Formula	Symmetry	Method	Remark	Result
tetragonal TaNiAl$_2$	No. 139	GGA-PBE	-	conventional cell volume (8 atoms) 118.4 Å³
tetragonal LaRu$_2$Ga$_2$C	No. 123	r²SCAN	-	cell volume V (6 atoms) 96.43 Å³
BPS4	I222	PBEsol+D3(BJ)	doubtful: it relaxed to a cell whose proportions differ from the given one's by over 8%	volume of the conventional unit cell 232.3 Å³; number of formula units Z 2
tetragonal Rb$_2$Na$_2$SeTe	No. 99	WC	-	volume of the unit cell 201.3 Å³; number of formula units Z 1; volume per atom 33.55 Å³
orthorhombic CoPt$_2$Ni	No. 65	PET-OMat-S (machine-learned potential)	-	unit cell volume (Z = 2) 107.0 Å³
hexagonal BaCuAs	No. 187	r²SCAN-L	-	unit cell volume 75.35 Å³; number of atoms in the cell 3
Zn3MoO4	P-4m2	r²SCAN+U	-	unit cell volume 199.4 Å³; number of formula units Z 2
monoclinic BaAl$_4$Se$_7$	No. 7	HSE	-	unit cell volume (Z = 2) 646.6 Å³
tetragonal Ti$_3$Cu	No. 123	r²SCAN	-	unit cell volume 62.95 Å³; number of formula units Z 1; volume per atom 15.74 Å³
orthorhombic HfTi$_3$O$_8$	No. 71	PET-MAD-S 1.6 (machine-learned potential)	-	unit cell volume 262.5 Å³; number of formula units Z 2
cubic KTl$_2$BiF$_6$	No. 225	r²SCAN	-	unit cell volume (Z = 4) 842.4 Å³
cubic CoMgIn$_3$	No. 221	PET-OMat-S (machine-learned potential)	-	unit cell volume (Z = 1) 123.8 Å³